{"formula": "hexagonal Sc6MoBi2", "sg": "P-62m", "xc": "r2SCAN", "formation energy relative to the convex hull [meV atom⁻¹]": 0.0, "E_coh [eV atom⁻¹]": 4.28, "N(E_F) [per eV per atom]": 0.37, "bare linear specific-heat coefficient γ_b [mJ/(mol K²)]": 7.92, "D_calc [g/cc]": 6.10, "ΔH_f (incl. SOC) [eV atom⁻¹]": -0.441}
{"formula": "orthorhombic Zr3IrPd", "sg": "Cmcm", "xc": "r2SCAN", "formation energy relative to the convex hull [meV atom⁻¹]": 69, "E_coh [eV atom⁻¹]": 6.32, "N(E_F) [per eV per atom]": 0.89, "bare linear specific-heat coefficient γ_b [mJ/(mol K²)]": 10.50, "D_calc [g/cc]": 9.96, "ΔH_f (incl. SOC) [eV atom⁻¹]": -0.660}
{"formula": "tetragonal La2NiSb4", "sg": "P-4m2", "xc": "r²SCAN+rVV10", "formation energy relative to the convex hull [meV atom⁻¹]": 11, "E_coh [eV atom⁻¹]": 4.46, "N(E_F) [per eV per atom]": 0.50, "bare linear specific-heat coefficient γ_b [mJ/(mol K²)]": 8.19, "D_calc [g/cc]": 7.15, "ΔH_f (incl. SOC) [eV atom⁻¹]": -0.953}
{"formula": "trigonal YMgRh2Ge2", "sg": "P-3m1", "xc": "r2SCAN", "formation energy relative to the convex hull [meV atom⁻¹]": 15, "E_coh [eV atom⁻¹]": 4.91, "N(E_F) [per eV per atom]": 0.42, "bare linear specific-heat coefficient γ_b [mJ/(mol K²)]": 5.94, "D_calc [g/cc]": 7.37}